DFT results

formula  space group  system  functional  remark  energy of the N2 dissociation transition state with the r2SCAN functional [eV]
LaSn  Pnma  (410)-oriented surface  r2SCAN meta-GGA  on (410), next to La, at a higher saddle than the lowest, with the bond at 1.22 Å  0.31